DFT results

compound & space group & method & result \\
\hline
ZnCdGaAl3O8 & R3m & MACE-MPA-0 (machine-learned potential) & cell volume (hexagonal axes, 42 atoms) 443.1 Å³; volume per atom 10.55 Å³ \\
AgZn2RhO4 & P-3m1 & HSE06 & cell volume 98.88 Å³; number of atoms in the cell 8; volume per atom 12.36 Å³ \\